{"formula": "MnCuGa", "sg": "P6_3/mmc", "case": "+2.4% biaxial strain in the (11-20) plane", "xc": "SevenNet-l3i5 (machine-learned potential)", "lowest optical phonon at the zone centre (negative if imaginary) [cm⁻¹]": 48.72}
{"formula": "Pt5Cd", "sg": "P4/mmm", "xc": "PET-OMat-S (machine-learned potential)", "lowest optical phonon at the zone centre (negative if imaginary) [cm⁻¹]": 45.39}
{"formula": "CoNi2Ga", "sg": "P4/mmm", "case": "-1% uniaxial strain along [001]", "xc": "DFT-HSE06", "remark": "doubtful", "lowest optical phonon at the zone centre (negative if imaginary) [cm⁻¹]": 176.4}
{"formula": "MoMn2Al", "sg": "Fm-3m", "xc": "MACE-MPA-0 (machine-learned potential)", "lowest optical phonon at the zone centre (negative if imaginary) [cm⁻¹]": 197.4}
{"formula": "CaPtGe", "sg": "Imm2", "xc": "DFT-PBEsol", "lowest optical phonon at the zone centre (negative if imaginary) [cm⁻¹]": 77.42}
{"formula": "As2SnSe5", "sg": "P1", "case": "on the lattice of Sb2SnSe5", "xc": "PET-OMAD-S+D3(BJ) (machine-learned potential)", "lowest optical phonon at the zone centre (negative if imaginary) [cm⁻¹]": 35.30}
{"formula": "Sr2TiPbO6", "sg": "Fm-3m", "xc": "MACE-MPA-0 (machine-learned potential)", "lowest optical phonon at the zone centre (negative if imaginary) [cm⁻¹]": -167.1}
{"formula": "BaSr2In4O9", "sg": "R32", "xc": "DFT-r2SCAN", "lowest optical phonon at the zone centre (negative if imaginary) [cm⁻¹]": 46.72, "mean electronic relative permittivity": 4.120, "long-wavelength refractive index (mean over directions)": 2.030}
{"formula": "LuMgNO", "sg": "P4/mmm", "case": "+3% biaxial strain in the (110) plane", "xc": "DFT-PBEsol", "lowest optical phonon at the zone centre (negative if imaginary) [cm⁻¹]": 33.00}
{"formula": "Ti2Se", "sg": "P63/mmc", "case": "on the lattice of Ti2Te", "xc": "PET-OMAD-S (machine-learned potential)", "lowest optical phonon at the zone centre (negative if imaginary) [cm⁻¹]": 78.72}
{"formula": "Li2BaSe2", "sg": "I4/mmm", "xc": "DFT-PBEsol", "lowest optical phonon at the zone centre (negative if imaginary) [cm⁻¹]": 70.50, "mean electronic relative permittivity": 5.910, "long-wavelength refractive index (mean over directions)": 2.431}
{"formula": "BaCo2Si2", "sg": "I4/mmm", "xc": "PET-OMat-S (machine-learned potential)", "lowest optical phonon at the zone centre (negative if imaginary) [cm⁻¹]": 110.3}